DFT results

compound  space group  system  theory  result
ZrCaTeO₆ (10-12)  P-31c  outermost layer O, subsurface O, O and O, from the bulk band edges  r2SCAN meta-GGA  surface ionisation energy 7.68 eV
HgCN2  P21/c  (011) surface, ending in Hg over N, C and N, from the bulk band edges  r2SCAN+rVV10  surface ionisation energy 5.87 eV
lithium azide (11-20)  R-3m  9.7 Å thick  WC  surface ionisation energy 6.02 eV
rock salt calcium selenide (110)  Fm-3m  outermost layer CaSe, subsurface CaSe, from the bulk band edges  r2SCAN+rVV10  surface ionisation energy 5.02 eV
Ag₂SrTe₂ (0001)  P-3m1  outermost layer Ag, subsurface Te, from the bulk band edges  HSE06 hybrid DFT  surface ionisation energy 5.16 eV
FrAsSe₃ (100)  P2₁  4.9 Å thick  r2SCAN meta-GGA  surface ionisation energy 4.53 eV
strontium bismuth tantalate (010)  Aea2  outermost layer half a plane of O, subsurface Ta, from the bulk band edges  r2SCAN meta-GGA  surface ionisation energy 8.75 eV
ilmenite zinc metastannate (0001)  -  4.7 Å thick  r2SCAN meta-GGA  surface ionisation energy 6.85 eV
calcium gallate (010)  P2₁/m  -  r2SCAN meta-GGA  surface ionisation energy 5.52 eV
WInO₄ (010)  Cmmm  outermost layer O, subsurface InWO₂, from the bulk band edges  r2SCAN+U  surface ionisation energy 6.20 eV
titanium(III) oxide (011)  Immm  outermost layer O, subsurface Ti, O and Ti, from the bulk band edges  r2SCAN+U  surface ionisation energy 3.60 eV
SrO₃ (100)  Aea2  17.6 Å thick  DFT (PBEsol)  surface ionisation energy 4.08 eV
Ca4Ti3O10  Pbca  (001) surface, ending in O over Ca, from the bulk band edges  r2SCAN meta-GGA  surface ionisation energy 4.55 eV
LiBH₄·H₂O (100)  P2₁/c  outermost layer H, subsurface H and H, from the bulk band edges  HSE06 hybrid DFT  surface ionisation energy 8.07 eV
GaCuTeSe (110)  Cc  outermost layer Te, subsurface Ga, from the bulk band edges  r2SCAN+rVV10  surface ionisation energy 4.89 eV
AcFBrI  -  point defect Cl_F in a sheet, 1/9 substitution  DFT (PBEsol)  ionisation energy 6.78 eV
ordered Rb₀.₅Li₀.₅Br (100)  Immm  8.5 Å thick  DFT (PBEsol)  surface ionisation energy 6.02 eV
chalcopyrite Ga₀.₅Al₀.₅N (101)  -  outermost layer half a plane of N, subsurface Ga, from the bulk band edges  r2SCAN meta-GGA  surface ionisation energy 6.96 eV
ordered AgGa₀.₅Al₀.₅Te₂ (101)  I-4  outermost layer Ag, subsurface Te, Ag, Te and Al, from the bulk band edges  HSE06 hybrid DFT  surface ionisation energy 5.42 eV
Sr₆YRhB₆O₁₈ (3-2-12)  R-3  outermost layer O, subsurface O, O and O, from the bulk band edges  HSE06 hybrid DFT  surface ionisation energy 6.41 eV
LaCuOS  P4/nmm  (102) surface, ending in CuO over LaS, from the bulk band edges  HSE06 hybrid DFT  surface ionisation energy 4.45 eV
Si₂NCl₅ (001)  P2₁/c  outermost layer Cl, subsurface Cl, Cl, Si and N, from the bulk band edges  r2SCAN+rVV10  surface ionisation energy 7.86 eV
Cs(NH3)OH  P21/c  (010) surface, ending in H over NH, from the bulk band edges  HSE06 hybrid DFT  surface ionisation energy 5.58 eV
Rh₂SrO₄ (011)  Pmmn  outermost layer half a plane of Rh, subsurface 2 O and Sr, from the bulk band edges  r2SCAN meta-GGA  surface ionisation energy 4.57 eV
ordered GaP₀.₄As₀.₂Sb₀.₄ (010)  Imm2  8.1 Å thick  WC  surface ionisation energy 4.59 eV
CdTlSb  -  (010) film, ~10 Å thick, outermost Tl replaced by Na  HISS+SOC  ionisation energy 4.36 eV
BiGaPd₂Zr₂ (001)  I-42d  outermost layer 2 Pd, subsurface Zr, from the bulk band edges  r2SCAN meta-GGA  surface ionisation energy 4.33 eV
gallium iodate (11-20)  P6₃  outermost layer half a plane of Ga, subsurface O, from the bulk band edges  HSE06 hybrid DFT  surface ionisation energy 8.81 eV
Sn₄AuRb₃ (110)  Pmmn  -  r2SCAN meta-GGA  surface ionisation energy 2.34 eV
half-Heusler RhThSb (110)  -  outermost layer RhThSb, subsurface RhThSb, from the bulk band edges  r2SCAN+rVV10  surface ionisation energy 3.87 eV
Mg4P6ON12  I-43m  (211) surface, ending in half a plane of N over 2 P, from the bulk band edges  HSE06 hybrid DFT  surface ionisation energy 7.73 eV
La₂Sr₂O₅ (130)  Cmcm  -  r2SCAN meta-GGA  surface ionisation energy 3.61 eV